Calculated properties

Within r2SCAN with HSE06 band edges, substitutional fluorine on the oxygen site (F_{O}) in SrZn₂O₃ (space group Immm) (2c position, (x, y, z) = (0.5, 0.5, 0), growth chemical potentials minimizing the defect's E_form) is found to have an energy of formation for net charge +1 with the electron chemical potential at the VBM of -1.28 eV and an energy of formation for net charge 0 with the electron chemical potential at the VBM of 1.69 eV. A hafnium vacancy (V_{Hf}) in HfZrO₄ (space group Cmmm) (under the most favorable growth conditions for the defect) was studied in r2SCAN with HSE06 band edges, where its energy of formation for net charge +1 with the electron chemical potential at the VBM equals 6.94 eV, its energy of formation for net charge 0 with the electron chemical potential at the VBM equals 7.95 eV, its energy of formation for net charge -1 with the electron chemical potential at the VBM equals 9.12 eV and its energy of formation for net charge -4 with the electron chemical potential at the VBM equals 13.09 eV.